Computed values

formula	space group	method	formation energy from the elements [eV per atom]
tetragonal RhOCl2	P4_2/mcm	r2SCAN+rVV10	-0.67
tetragonal CsRb4F5	P4/m	r2SCAN+rVV10	-2.87
GdNiZnGa3	Cmcm	r2SCAN+rVV10	-0.55
tetragonal Gd3O4I	I-4m2	BEEF-vdW	-3.13